First-principles data

## LaSrNaBr6 (P3)
GW (G₀W₀@HSE06) results
calculated E_gap: 6.61 eV

## TiZr2Ba3O9 (P-3m1), 600 K
r²SCAN results
cutoff frequency for 50% of the phonon heat transport: 101 cm-1
cutoff frequency for 90% of the phonon heat transport: 275 cm-1